First-principles data

[PBE0] wurtzite AlN (P63mc), Li on Al's site next to Y on Al's site (remark: the host may rearrange around Li_Al–Y_Al(+2); the host may rearrange around Li_Al–Y_Al(+1)): (+/2+) defect level above the top of the valence band = 0.43 eV